Calculated properties

We ran r2SCAN on PtSrKO₃ in No. 12 and found that its unit cell volume (24 atoms) is 386.4 Å³.
We ran PET-OMat-S (machine-learned potential) on NbSi₅CGe₅ in No. 156 and found that its unit cell volume is 241.3 Å³ and its number of formula units Z is 1.
When TaTi₂ in No. 191 is calculated with r2SCAN, the unit cell volume is 52.98 Å³ and the number of formula units Z is 1.
We ran MS0 on Zn₂Pt₄ScYSr₂ in No. 21 and found that its unit cell volume is 438.1 Å³, its number of atoms in the cell is 20 and its volume per atom is 21.91 Å³.
When Hf2Ti3N5 in R-3m is calculated with PBE, the unit cell volume (hexagonal axes) is 313.9 Å³ and the number of formula units Z is 3.
When Cu₃Ti in No. 225 is calculated with EAM (force field), the unit cell volume (16 atoms) is 219.0 Å³ and the volume per atom is 13.69 Å³.
We ran PBEsol on HgMgTe₂ in No. 31 and found that its unit cell volume is 271.9 Å³ and its number of atoms in the cell is 8.
We ran PET-OMat-S (machine-learned potential) on Ga₃PAs₂ in No. 44 and found that its unit cell volume (Z = 2) is 273.4 Å³ and its volume per atom is 22.78 Å³.
We ran MACE-MPA-0 (machine-learned potential) on Sn₃Mn₄Ba₄Ge in No. 107 (remark: not the ground state) and found that its unit cell volume is 714.4 Å³, its number of formula units Z is 2 and its volume per atom is 29.77 Å³.
When Mo₃Ti₂ in No. 166 is calculated with optB88-vdW, the unit cell volume (hexagonal axes) is 238.5 Å³ and the number of atoms in the cell is 15.
When GdLa₂O₃ in No. 164 is calculated with r2SCAN, the unit cell volume is 97.14 Å³ and the number of atoms in the cell is 6.
When BiIn₂Au₃ in No. 12 is calculated with PBE, the unit cell volume (12 atoms) is 283.5 Å³ and the volume per atom is 23.63 Å³.
When NpZn₂RbBr₈ in No. 148 is calculated with r²SCAN+rVV10, the unit cell volume (hexagonal axes) is 1152 Å³, the number of atoms in the cell is 36 and the volume per atom is 32.00 Å³.
We ran PET-MAD-S 1.6 (machine-learned potential) on BaZnGa2In in I-4m2 and found that its unit cell volume (Z = 2) is 237.0 Å³.
When Zn2Ga4Al3 in P3m1 is calculated with r2SCAN, the unit cell volume (9 atoms) is 149.4 Å³.
We ran PBEsol on InNaTl₂F₆ in No. 87 and found that its unit cell volume is 324.8 Å³, its number of atoms in the cell is 20 and its volume per atom is 16.24 Å³.
When WRuN₂ in No. 156 is calculated with PET-OMat-S (machine-learned potential), the unit cell volume (Z = 1) is 46.04 Å³ and the volume per atom is 11.51 Å³.
We ran r²SCAN+U on MoU₃K₄O₁₂ in No. 139 and found that its unit cell volume is 607.2 Å³, its number of atoms in the cell is 40 and its volume per atom is 15.18 Å³.
When Zn₂I₅Cl in No. 5 is calculated with HSEsol, the unit cell volume is 626.4 Å³, the number of formula units Z is 2 and the volume per atom is 39.15 Å³.
We ran r2SCAN on Pd6Ga in R-3m and found that its unit cell volume (hexagonal axes, Z = 3) is 312.3 Å³ and its volume per atom is 14.87 Å³.
We ran PET-MAD-S 1.6 (machine-learned potential) on Cu2HgSnSe3Te in Cm and found that its unit cell volume is 417.3 Å³, its number of formula units Z is 2 and its volume per atom is 26.08 Å³.
We ran PET-OMAD-S (machine-learned potential) on CdAg₂GeSSe₃ in No. 39 and found that its unit cell volume is 792.5 Å³ and its number of formula units Z is 4.
We ran r²SCAN+rVV10 on In₂CaSb₂ in No. 194 and found that its unit cell volume is 317.1 Å³ and its number of formula units Z is 2.
When HfBaSe₃ in No. 2 is calculated with PBEsol, the unit cell volume is 274.7 Å³, the number of formula units Z is 2 and the volume per atom is 27.47 Å³.